Calculations on Mg(Cu) in sodium copper hydride Na₂CuH₃ (space group #64) with DFT-HSE06 (remark: further charges may be stable) yield a transition level above valence band (+1/-1) of 2.63 eV and a transition level below conduction band (+1/-1) of 1.02 eV.

With r2SCAN+U, we obtain for the gold indium plutonium oxide AuIn₂PuO₈ (space group #12) a sizes of spin moments (with spin-orbit coupling, Pu) of 0.99 μB.